Computed values

When orthorhombic C1 Li1 N1 O1 (space group Cmcm) is calculated with r2SCAN+D4, the cell volume V is 170.2 Å³ and the number of formula units Z is 4.

We ran GGA-PBE on CaCdZnTe3 (space group P3m1) and found that its cell volume V is 219.3 Å³ and its number of formula units Z is 1.